Simulation summary

Within r2SCAN+rVV10, cubic La₃CSb in Pm3̄m, no. 221 is found to have a V_zz at the La nucleus of -40.0 ×10²¹ V/m², a η of the EFG at La of 0.00, a magnitude of e²qQ/h at the La site of 199 MHz, a frequency of the uppermost La NQR line of 42.6 MHz, a V_zz at the C nucleus of 0.00 ×10²¹ V/m² and a V_zz at the Sb nucleus of 0.00 ×10²¹ V/m².
rhombohedral Hf₂MoFe₃ in R3̄m, no. 166 was studied in r2SCAN, where its V_zz at the Hf nucleus equals 4.81 ×10²¹ V/m², its η of the EFG at Hf equals 0.00, its magnitude of e²qQ/h at the Hf site equals 392 MHz, its frequency of the uppermost Hf NQR line equals 84.0 MHz, its V_zz at the Mo nucleus equals -2.75 ×10²¹ V/m² and its η of the EFG at Mo equals 0.00.
Within r2SCAN, Y2PdAu3Al4 in P-4m2 is found to have a V_zz at the Y nucleus of 3.22 ×10²¹ V/m² and a η of the EFG at Y of 0.19.
Within r2SCAN+rVV10, C5H8Cl3GaN2 in C2/c is found to have a V_zz at the Ga nucleus of -7.77 ×10²¹ V/m², a η of the EFG at Ga of 0.27, a magnitude of e²qQ/h at the Ga site of 32.1 MHz and a frequency of the uppermost Ga NQR line of 16.2 MHz.
Sr2PdGa3Ge4 in P-4m2 was studied in r2SCAN, where its V_zz at the Sr nucleus equals -1.60 ×10²¹ V/m², its η of the EFG at Sr equals 0.86, its magnitude of e²qQ/h at the Sr site equals 11.8 MHz, its frequency of the uppermost Sr NQR line equals 1.85 MHz, its V_zz at the Pd nucleus equals -3.30 ×10²¹ V/m² and its η of the EFG at Pd equals 0.00.
orthorhombic CuSb in Cmcm, no. 63 was studied in r2SCAN, where its V_zz at the Cu nucleus equals -1.66 ×10²¹ V/m², its η of the EFG at Cu equals 0.89, its magnitude of e²qQ/h at the Cu site equals 8.83 MHz, its frequency of the uppermost Cu NQR line equals 4.97 MHz, its V_zz at the Sb nucleus equals -24.7 ×10²¹ V/m² and its η of the EFG at Sb equals 0.01.
Within r2SCAN, Mg2NiRuGe2 in Ibam is found to have a V_zz at the Ge nucleus of -4.79 ×10²¹ V/m², a η of the EFG at Ge of 0.55, a magnitude of e²qQ/h at the Ge site of 22.7 MHz and a frequency of the uppermost Ge NQR line of 3.69 MHz.
Within r2SCAN+rVV10, monoclinic Tl₂IrBr₂Cl₄ in C2/m, no. 12 is found to have a V_zz at the Tl nucleus of 3.17 ×10²¹ V/m², a η of the EFG at Tl of 0.00, a V_zz at the Br nucleus of 37.5 ×10²¹ V/m², a η of the EFG at Br of 0.00, a magnitude of e²qQ/h at the Br site of 280 MHz and a frequency of the uppermost Br NQR line of 140 MHz.
URu2Rh in P4/mmm was studied in r2SCAN, where its V_zz at the Ru nucleus equals -8.51 ×10²¹ V/m², its η of the EFG at Ru equals 0.10, its magnitude of e²qQ/h at the Ru site equals 94.6 MHz, its frequency of the uppermost Ru NQR line equals 28.3 MHz, its V_zz at the Rh nucleus equals -7.37 ×10²¹ V/m² and its η of the EFG at Rh equals 0.00.
tetragonal CaZn₂Al₂ in I4/mmm, no. 139 was studied in r2SCAN, where its V_zz at the Ca nucleus equals 1.20 ×10²¹ V/m², its η of the EFG at Ca equals 0.00, its magnitude of e²qQ/h at the Ca site equals 1.18 MHz, its frequency of the uppermost Ca NQR line equals 0.254 MHz, its V_zz at the Zn nucleus equals -2.55 ×10²¹ V/m² and its η of the EFG at Zn equals 0.00.
NaBaSc(BO3)2 in R-3 was studied in r2SCAN, where its V_zz at the Na nucleus equals 2.18 ×10²¹ V/m², its η of the EFG at Na equals 0.00, its magnitude of e²qQ/h at the Na site equals 5.48 MHz, its frequency of the uppermost Na NQR line equals 2.74 MHz, its V_zz at the Ba nucleus equals 9.91 ×10²¹ V/m² and its η of the EFG at Ba equals 0.00.
orthorhombic C₁₀H₁₀BiN₁₁ in Cmc2₁, no. 36 was studied in r2SCAN+rVV10, where its V_zz at the Bi nucleus equals -15.2 ×10²¹ V/m², its η of the EFG at Bi equals 0.29, its magnitude of e²qQ/h at the Bi site equals 155 MHz and its frequency of the uppermost Bi NQR line equals 25.7 MHz.